Ca₂Sc₅O₉ (space group C2/m); DFT (PBE); total magnetic moment 0.00 μB/formula unit
LuCo₂P (space group Cmcm); DFT (PBE); total magnetic moment 0.00 μB/formula unit
K₃HfS₃ (space group C2/m); r²SCAN+rVV10; total magnetic moment 0.00 μB/formula unit
CrRu₂ZnN (space group P4/mmm); DFT (LDA) (remark: another spin order may be lower); total magnetic moment 1.95 μB/formula unit